In6MgBa2 (P-3m1, no. 164), (10-11) surface, top layer 2 In, then In / r²SCAN / workfunction: 3.79 eV
Y2Pt4InGa (P-3m1), (10-10) surface, 3.8 Å film / HISS+SOC / workfunction: 3.70 eV
Rh2TeO6 (P42/mnm), (001) surface, ending in half a plane of TeO2 over RhO2 / r²SCAN / workfunction: 5.48 eV
Ga4NiCo2Ir (R-3m, no. 166), (10-10) surface, slab thickness = 4.7 Å / HSE (remark: doubtful) / workfunction: 4.43 eV
InPt2Sr2 (C2/c, no. 15), (001) surface, top layer Sr, then 2 Pt / r²SCAN / workfunction: 2.22 eV
IrFe5 (Cmmm, no. 65), (100) surface, slab thickness = 6.1 Å / GGA-PBEsol / workfunction: 5.05 eV
Cr5S8 (C2/m), (001) surface, ending in 2 S over 2 Cr / r²SCAN / workfunction: 6.00 eV
Zr10Ga6N (P-31m), (0001) surface, ending in 3 Ga over 3 Zr / r²SCAN / workfunction: 4.27 eV
TiZrAs2 (R3m, no. 160), (11-20) surface, slab thickness = 5.5 Å / MS-B86bl / workfunction: 3.98 eV
TiVC (I-4m2), (100) surface, 8.2 Å film / rMS-RPBEl / workfunction: 3.50 eV
TaZr4C4 (I4/m, no. 87), (100) surface, slab thickness = 3.6 Å / HSE / workfunction: 3.07 eV
ZnCo6Ta (Fm-3m, no. 225), (110) surface / r²SCAN / workfunction: 4.58 eV
Al8Fe4Sc (I4/mmm, no. 139), (101) surface, top layer ScFe2Al2, then Al / r²SCAN / workfunction: 4.18 eV
IrFeLaSi2 (I-4m2, no. 119), (100) surface, slab thickness = 8.1 Å / HSE / workfunction: 3.77 eV
Bi3Nd5 (P63/mcm, no. 193), (11-22) surface / r²SCAN+rVV10 / workfunction: 3.10 eV
FeMnGe (P-3m1, no. 164), (10-11) surface, top layer half a plane of Mn, then Fe / r²SCAN / workfunction: 4.14 eV
Ni3B (Pnma), (120) surface, no spin / r²SCAN / workfunction: 4.79 eV
Ta4N5 (I4/m, no. 87), (001) surface, top layer Ta4N5, then Ta4N5 / r²SCAN / workfunction: 2.92 eV
La5Ge2C2 (Pbam), (110) surface, ending in Ge over 2 La / r²SCAN / workfunction: 2.63 eV
BaPd3Cu2 (P6/mmm), (0001) surface, ending in half a plane of BaCu2 over 3 Pd / r²SCAN / workfunction: 3.05 eV
ZnCuHfMg (F-43m, no. 216), (110) surface, slab thickness = 9.0 Å / HISS / workfunction: 4.24 eV
LaRuSi3 (I4mm), (001) surface, ending in Ru over 2 Si / r²SCAN / workfunction: 4.24 eV
La2AsSe (P4/mmm), (110) surface, 15.2 Å film / r²SCAN / workfunction: 2.60 eV
Sc2BiO2 (I4/mmm, no. 139), (001) surface / r²SCAN+rVV10 / workfunction: 5.36 eV